Computed values

[r2SCAN] NbNi₉Al₂ (space group P4/mmm, #123): bulk modulus = 212 GPa
[r2SCAN] Sr₂Pt₄InGa₃ (space group P4̄m2, #115): bulk modulus = 101 GPa
[LDA] MnFeN (space group P31m, #157): bulk modulus = 146 GPa
[r2SCAN] CuCoAlSe₄ (space group P4₁22, #91): bulk modulus = 88 GPa
[r2SCAN] LaYAuZn (space group F-43m): bulk modulus = 69 GPa
[r2SCAN] Sc₂WNi₉ (space group P4/mmm, #123): bulk modulus = 189 GPa
[r2SCAN] VCo₅ (space group Cmmm, #65): bulk modulus = 187 GPa
[r2SCAN] MnFeAl₂ (space group I4̄m2, #119): bulk modulus = 126 GPa
[r²SCAN+rVV10] AuS (space group C2/m, #12): bulk modulus = 38 GPa
[PET-OMAD-S (machine-learned potential)] LaAgW₂O₈ (space group I4̄, #82): bulk modulus = 81 GPa
[r2SCAN] δ-Ni2Al3 (space group P-3m1): bulk modulus = 146 GPa
[r2SCAN] Nd₄PdO₇ (space group P1̄, #2): bulk modulus = 139 GPa
[r2SCAN] TiTa₂Ir₉ (space group P4/mmm, #123): bulk modulus = 340 GPa
[r2SCAN] Zr₄CoNiAs₂ (space group Pm, #6): bulk modulus = 145 GPa
[PET-OMAD-S (machine-learned potential)] AlInN2 (space group Pmc21): bulk modulus = 161 GPa
[r2SCAN] Heusler Ni₂ZrAl: bulk modulus = 164 GPa